PBE+U run on Cu2 Ga1 O4 Sc1 (P-3m1, no. 164) finished: unit cell volume = 98.77 Å³, number of atoms in the cell = 8
MACE-MPA-0 (machine-learned potential) run on YLiO2 (P63/mmc) finished: volume of the unit cell (Z = 2) = 124.4 Å³
PET-OMat-S (machine-learned potential) run on Nb1 O6 Zr2 (P-3m1, no. 164) finished: volume of the unit cell = 99.10 Å³, number of formula units Z = 1, volume per atom = 11.01 Å³
r2SCAN+U run on Co1 La1 O3 (Imma, no. 74) finished: unit-cell volume (20 atoms) = 229.4 Å³, volume per atom = 11.47 Å³
MACE-MPA-0 (machine-learned potential) run on Bi1 Mg3 Sb1 (P3m1, no. 156) finished: unit cell volume (5 atoms) = 139.9 Å³
SevenNet-0 (machine-learned potential) run on ordered InGa0.5Al0.5Se3 (Cm, no. 8) finished: cell volume V (20 atoms) = 506.3 Å³
r²SCAN run on Ge1 Mg2 Rh4 Zr1 (P4/mmm, no. 123) finished: volume of the conventional unit cell = 119.7 Å³, number of formula units Z = 1
r²SCAN run on AgHSe (Ama2) finished: unit cell volume = 241.7 Å³, number of atoms in the cell = 12
LDA run on As2 Ta1 Y2 Zr1 (Immm, no. 71) finished: volume of the conventional unit cell = 241.6 Å³, number of formula units Z = 2, volume per atom = 20.13 Å³
HSE06 run on Br6 Cs1 Mn1 Sc1 (P312, no. 149) finished: unit cell volume (Z = 1) = 346.1 Å³
r2SCAN+D4 run on SiTeO4 (P21/m) finished: unit cell volume = 162.4 Å³, number of formula units Z = 2
PET-MAD-S 1.6 (machine-learned potential) run on ordered Cd0.8Hg0.2Te (P3m1, no. 156) finished: unit cell volume = 706.1 Å³, number of atoms in the cell = 20